Simulation summary

crystal  symmetry  method  reflectance trough wavelength [nm]  reflectivity at the dip [%]
SrIrZn intermetallic  Imma  DFT (r2SCAN)  410  43
CrRh₂ intermetallic  I4/mmm  DFT (r2SCAN)  460  65
yttrium tantalum ruthenium boride (Y₂TaRu₅B₂)  P4/mbm  DFT (r2SCAN)  690  42
Hf₄RhAu intermetallic  P4/mmm  DFT (r2SCAN)  440  49
rhodium manganese germanide (Rh₂MnGe)  P4/mmm  DFT (r2SCAN)  570  44
ZrTiCSb  P6̄m2  DFT (r2SCAN)  440  40
Sc6AuAs2Se3  C2/m  DFT (r2SCAN)  570  28
mercury protactinium chloride (Hg₂PaCl₅)  I4/mmm  r2SCAN+rVV10  410  10
calcium yttrium scandium sulfide (Ca₃Y₃ScS₈)  R3̄m  DFT (r2SCAN)  740  2
zirconium aluminum silicide (ZrAl₂Si)  I4̄m2  DFT (r2SCAN)  480  52
Sc₃Se₂S  Immm  DFT (r2SCAN)  420  8
Y2NiAl4Ge2  I4/mmm  DFT (r2SCAN)  560  46